First-principles data

* MoSeS (No. 164), V<sub>S</sub> center: HSE06 ε(0/−) − E<sub>v</sub> 0.89 eV, E<sub>c</sub> − ε(0/−) 0.40 eV
* C (No. 227), Cu<sub>C</sub> center: r2SCAN with HSE06 band edges ε(2+/+) − E<sub>v</sub> 0.28 eV, E<sub>c</sub> − ε(2+/+) 5.02 eV, ε(+/0) − E<sub>v</sub> 1.42 eV, E<sub>c</sub> − ε(+/0) 3.89 eV, ε(0/−) − E<sub>v</sub> 2.55 eV, E<sub>c</sub> − ε(0/−) 2.75 eV
* SrZnAsF (No. 129), H<sub>i</sub> center: HSE06 ε(+/−) − E<sub>v</sub> 1.03 eV, E<sub>c</sub> − ε(+/−) 0.48 eV
* BaSb2Se4 (P21/c), Ba on Sb's site, site 4e at 0.4 0.03 0.59: DD-RSH-CAM (remark: further charges may be stable) ε(+/−) − E<sub>v</sub> 0.17 eV, E<sub>c</sub> − ε(+/−) 1.57 eV
* BaSr<sub>2</sub>AlO<sub>4</sub>F (No. 140), Ni<sub>Al</sub> center: r2SCAN with HSE06 band edges ε(2−/3−) − E<sub>v</sub> 5.54 eV, E<sub>c</sub> − ε(2−/3−) 0.57 eV
* zinc-blende SiGe (F-43m), C on Si's site next to a vacancy of Si, an ordered alloy: HSE06 (remark: C_Si–v_Si(-2) can rearrange into a lower defect; C_Si–v_Si can rearrange into a lower defect) ε(−/2−) − E<sub>v</sub> 0.71 eV, E<sub>c</sub> − ε(−/2−) 0.38 eV
* zinc-blende ZnTe, Te<sub>Zn</sub> center: DD-RSH-CAM ε(−/2−) − E<sub>v</sub> 1.71 eV, E<sub>c</sub> − ε(−/2−) 1.09 eV
* hexagonal Y(OH)3 (P63/m), F on O's site: DD-RSH-CAM ε(+/−) − E<sub>v</sub> 5.18 eV, E<sub>c</sub> − ε(+/−) 2.43 eV
* Ba2InNbO6 (Fm-3m), O vacancy: r2SCAN with HSE06 band edges (remark: further charges may be stable) ε(−/2−) − E<sub>v</sub> 4.74 eV
* Y3CuO6 (P-1), interstitial Cu: HSE06 (remark: further charges may be stable) ε(3+/2+) − E<sub>v</sub> 0.06 eV, E<sub>c</sub> − ε(3+/2+) 2.20 eV
* BiRhS (No. 198), Cl<sub>S</sub> center: HSE06 (remark: further charges may be stable) ε(+/0) − E<sub>v</sub> 0.94 eV, E<sub>c</sub> − ε(+/0) 0.00 eV
* leiteite ZnAs<sub>2</sub>O<sub>4</sub>, V<sub>O</sub> center, site 4e at 0.5 0.24 0.69: r2SCAN+rVV10 with HSE06 band edges ε(2+/0) − E<sub>v</sub> 1.93 eV, E<sub>c</sub> − ε(2+/0) 2.91 eV, ε(0/2−) − E<sub>v</sub> 3.60 eV, E<sub>c</sub> − ε(0/2−) 1.24 eV
* Tl<sub>2</sub>GeSe<sub>3</sub> (No. 2), H<sub>i</sub> center: HSE06 ε(+/−) − E<sub>v</sub> 0.99 eV, E<sub>c</sub> − ε(+/−) 0.61 eV
* Cu<sub>2</sub>Al<sub>2</sub>Se<sub>3</sub>S (No. 5), F<sub>S</sub> center: HSE06 ε(+/−) − E<sub>v</sub> 1.90 eV, E<sub>c</sub> − ε(+/−) 0.56 eV
* Ga<sub>2</sub>SiS (No. 122), S<sub>i</sub> center: HSE06 (remark: further charges may be stable) ε(0/2−) − E<sub>v</sub> 1.87 eV, E<sub>c</sub> − ε(0/2−) 0.24 eV
* CuCdGaS<sub>3</sub> (No. 8), F<sub>S</sub> center, site 2a at 0.51 0 0.23: r2SCAN with HSE06 band edges ε(+/0) − E<sub>v</sub> 1.39 eV, E<sub>c</sub> − ε(+/0) 0.02 eV, ε(0/−) − E<sub>v</sub> 1.40 eV, E<sub>c</sub> − ε(0/−) 0.02 eV
* Cu2S (P43212), interstitial Li: r2SCAN with HSE06 band edges ε(+/0) − E<sub>v</sub> 1.72 eV, E<sub>c</sub> − ε(+/0) 0.02 eV
* kotoite (Mg<sub>3</sub>(BO<sub>3</sub>)<sub>2</sub>), H<sub>i</sub> center: HSE06 ε(+/−) − E<sub>v</sub> 4.51 eV, E<sub>c</sub> − ε(+/−) 2.76 eV
* ullmannite-type BiIrSe, V<sub>Bi</sub> center: r2SCAN with HSE06 band edges ε(+/0) − E<sub>v</sub> 0.59 eV, E<sub>c</sub> − ε(+/0) 0.59 eV, ε(0/−) − E<sub>v</sub> 0.95 eV, E<sub>c</sub> − ε(0/−) 0.22 eV
* BaCu4S3 (Cmcm), P on S's site, site 4c at 0 0.94 0.25: r2SCAN with HSE06 band edges (remark: The perfect crystal gains by a distortion that a defect or a carrier set off in another calculation, so it is probably unstable at 0 K, and these numbers are for the undistorted form) ε(0/−) − E<sub>v</sub> 0.01 eV, E<sub>c</sub> − ε(0/−) 0.87 eV
* K<sub>2</sub>Ag<sub>4</sub>S<sub>3</sub> (No. 12), H<sub>i</sub> center: r2SCAN with HSE06 band edges (remark: further charges may be stable) ε(+/−) − E<sub>v</sub> 0.77 eV, E<sub>c</sub> − ε(+/−) 0.10 eV
* h-BN (P63/mmc), C on N's site: PBE0 ε(+/0) − E<sub>v</sub> 0.40 eV, ε(0/−) − E<sub>v</sub> 2.81 eV
* AgInP<sub>2</sub>Se<sub>6</sub> (No. 163), As<sub>Se</sub> center: r2SCAN+rVV10 with HSE06 band edges ε(0/−) − E<sub>v</sub> 0.87 eV, E<sub>c</sub> − ε(0/−) 0.57 eV
* AgSbF6 (Ia-3), interstitial F: r2SCAN with HSE06 band edges (remark: further charges may be stable; From another starting structure this defect rearranged the whole cell, so a lower form exists, its energies are upper limits, and its levels may be wrong) ε(0/−) − E<sub>v</sub> 1.79 eV, E<sub>c</sub> − ε(0/−) 1.94 eV